Computed values

At the EAM (force field) level, Co2Ni3Al4 (Pmmm, #47) (remark: doubtful: it relaxed to a cell whose proportions differ from the given one's by over 8%; without LO-TO splitting) shows a highest optical phonon frequency at Γ of 346 cm-1. According to PBEsol+U, Mg2VO3 (P-3m1, #164) (remark: without LO-TO splitting) has a highest optical phonon frequency at Γ of 630 cm-1. At the PBEsol level, ScPd6Te (P4/mmm) (remark: without LO-TO splitting) shows a highest optical phonon frequency at Γ of 225 cm-1. At the PET-MAD-S 1.6 (machine-learned potential) level, BaPdZnGa (R3m, #160) (remark: without LO-TO splitting) shows a highest optical phonon frequency at Γ of 193 cm-1.